At the DFT (r2SCAN) level, Cu5 K1 S3 (space group No. 125) shows a conventional cell volume (Z = 2) of 288.9 Å³.
According to DFT (r2SCAN), Mg24 Pt15 Zn10 (space group No. 160) has a conventional cell volume (hexagonal axes, 147 atoms) of 2512 Å³.
According to DFT (PBEsol), O7 S1 Zr4 (space group No. 25) has a conventional cell volume of 157.1 Å³ and a number of atoms in the cell of 12.
According to DFT (r2SCAN), Ba1 In1 Sb1 (space group No. 62) has a conventional cell volume (12 atoms) of 445.4 Å³.